Computed values

With HSE06, we obtain for glaucochroite (MnCaSiO₄) a volume of the conventional unit cell of 359.0 Å³ and a number of formula units Z of 4. With r2SCAN+U+rVV10, we obtain for cupric nitrate (P4₁2₁2) a volume of the unit cell of 419.0 Å³ and a number of formula units Z of 4.